Simulation summary

r²SCAN+rVV10 with HSE06 band edges run on CsYCdSe₃ in Cmcm, point defect V_Cd, in the growth that favours it most (remark: further charges may be stable) finished: charge-state +4 formation energy (EF at the VB maximum) = 1.88 eV, charge-state +3 formation energy (EF at the VB maximum) = 1.24 eV, charge-state +2 formation energy (EF at the VB maximum) = 0.98 eV, charge-state 0 formation energy (EF at the VB maximum) = 1.53 eV, charge-state -1 formation energy (EF at the VB maximum) = 2.13 eV, charge-state -2 formation energy (EF at the VB maximum) = 3.32 eV
r²SCAN with HSE06 band edges run on SrMgF₄ in Cmc2₁, point defect Al_Mg, in the growth that favours it most finished: charge-state +1 formation energy (EF at the VB maximum) = -6.75 eV, charge-state -1 formation energy (EF at the VB maximum) = 10.21 eV
r²SCAN with HSE06 band edges run on SrSnTeO₆ in P312, point defect Hᵢ, in the growth that favours it most finished: charge-state +1 formation energy (EF at the VB maximum) = -2.25 eV, charge-state -1 formation energy (EF at the VB maximum) = 5.39 eV
r²SCAN with HSE06 band edges run on AgCd₂GaS₄ in I4̄2m, point defect Ga_Cd, in the growth that favours it most finished: charge-state +1 formation energy (EF at the VB maximum) = -1.04 eV, charge-state 0 formation energy (EF at the VB maximum) = 1.03 eV, charge-state -1 formation energy (EF at the VB maximum) = 3.81 eV
r²SCAN+rVV10 with HSE06 band edges run on ZnTe in F-43m, Te vacancy, in the growth that favours it most finished: charge-state +2 formation energy (EF at the VB maximum) = 0.81 eV, charge-state +1 formation energy (EF at the VB maximum) = 2.03 eV, charge-state 0 formation energy (EF at the VB maximum) = 2.45 eV
r²SCAN+rVV10 with HSE06 band edges run on Sr₃In₂P₄ in Pnnm, point defect Sr_In, in the growth that favours it most finished: charge-state 0 formation energy (EF at the VB maximum) = 2.01 eV, charge-state -1 formation energy (EF at the VB maximum) = 2.03 eV
r²SCAN+rVV10 with HSE06 band edges run on K₂LiInAs₂ in Cmce, point defect Sn_In, in the growth that favours it most finished: charge-state +1 formation energy (EF at the VB maximum) = -0.55 eV, charge-state 0 formation energy (EF at the VB maximum) = 0.77 eV, charge-state -1 formation energy (EF at the VB maximum) = 2.33 eV
r²SCAN with HSE06 band edges run on La2Ag2O2TeSe in P4mm, Zr on La's site, site 1b at 0.5 0.5 0.6, in the growth that favours it most finished: charge-state +1 formation energy (EF at the VB maximum) = 0.29 eV, charge-state 0 formation energy (EF at the VB maximum) = 2.06 eV, charge-state -1 formation energy (EF at the VB maximum) = 4.17 eV
r²SCAN with HSE06 band edges run on Sc4SeS5 in C2/m, interstitial Se, in the growth that favours it most (remark: further charges may be stable) finished: charge-state 0 formation energy (EF at the VB maximum) = 1.36 eV
r²SCAN+rVV10 with HSE06 band edges run on Cs₂Ac₂ZrSe₆ in C2/m, point defect V_Se, site 8j at 0.21 0.15 0.69, in the growth that favours it most (remark: further charges may be stable) finished: charge-state +2 formation energy (EF at the VB maximum) = -1.42 eV, charge-state +1 formation energy (EF at the VB maximum) = 0.39 eV
r²SCAN with HSE06 band edges run on AgNb3O8 in Ibam, Sr on Ag's site, in equilibrium with the phases into which the crystal would decompose (remark: further charges may be stable) finished: charge-state +1 formation energy (EF at the VB maximum) = -1.24 eV, charge-state 0 formation energy (EF at the VB maximum) = 1.79 eV
r²SCAN+rVV10 with HSE06 band edges run on wurtzite InAs in P63mc, Nd on In's site, in the growth that favours it most finished: charge-state 0 formation energy (EF at the VB maximum) = 1.81 eV
r²SCAN with HSE06 band edges run on LiTa₃O₈ in C2/c, point defect F_O, site 8f at 0.15 0.05 0.06, in the growth that favours it most (remark: further charges may be stable) finished: charge-state +1 formation energy (EF at the VB maximum) = -3.80 eV, charge-state 0 formation energy (EF at the VB maximum) = 0.81 eV
r²SCAN+rVV10 with HSE06 band edges run on ordered InAs₀.₇₅P₀.₂₅ in P4̄3m, point defect As_In, in the growth that favours it most finished: charge-state +2 formation energy (EF at the VB maximum) = 0.66 eV, charge-state +1 formation energy (EF at the VB maximum) = 0.94 eV, charge-state 0 formation energy (EF at the VB maximum) = 1.58 eV, charge-state -1 formation energy (EF at the VB maximum) = 3.21 eV
r²SCAN with HSE06 band edges run on Sr2GeO4 in P21/c, interstitial H, in the growth that favours it most finished: charge-state +1 formation energy (EF at the VB maximum) = -2.23 eV, charge-state -1 formation energy (EF at the VB maximum) = 5.71 eV
r²SCAN with HSE06 band edges run on TbTaO4 in C2/c, interstitial H, in the growth that favours it most finished: charge-state +1 formation energy (EF at the VB maximum) = -1.99 eV, charge-state -1 formation energy (EF at the VB maximum) = 6.07 eV